DFT results

Compound  Space group  Theory  Result
trigonal Y2S  #164  r2SCAN+rVV10  ε″ (interband, 0.5 eV) 36; ε″ (interband, 0.75 eV) 39; ε″ (interband, 1 eV) 39; ε″ (interband, 1.25 eV) 27; ε″ (interband, 1.5 eV) 17; ε″ (interband, 2 eV) 12
rhombohedral Sc3Ni7Ga2  #166  DFT (r2SCAN)  ε″ (interband, 3 eV) 12; ε″ (interband, 5 eV) 6.7
cubic Mo6Ni6C  #227  DFT (r2SCAN)  ε″ (interband, 3 eV) 22; ε″ (interband, 5 eV) 11
tetragonal SrCa2SiO  #123  DFT (r2SCAN)  ε″ (interband, 0.5 eV) 6.1; ε″ (interband, 0.75 eV) 6.5; ε″ (interband, 1 eV) 6.7; ε″ (interband, 1.25 eV) 7.1; ε″ (interband, 1.5 eV) 7.5; ε″ (interband, 2 eV) 8.0
tetragonal PdPt9Ga2  #123  DFT (r2SCAN)  ε″ (interband, 0.5 eV) 121; ε″ (interband, 0.75 eV) 82; ε″ (interband, 1 eV) 48; ε″ (interband, 1.25 eV) 41; ε″ (interband, 1.5 eV) 33; ε″ (interband, 2 eV) 27
orthorhombic LaAuIn2  #63  DFT (r2SCAN)  ε″ (interband, 3 eV) 14; ε″ (interband, 5 eV) 5.5
orthorhombic Sr3Mg2In3  #63  DFT (r2SCAN)  ε″ (interband, 0.5 eV) 55; ε″ (interband, 0.75 eV) 28; ε″ (interband, 1 eV) 23; ε″ (interband, 1.25 eV) 28; ε″ (interband, 1.5 eV) 22; ε″ (interband, 2 eV) 17
orthorhombic MgInBi  #62  r2SCAN+rVV10  ε″ (interband, 3 eV) 22; ε″ (interband, 5 eV) 3.9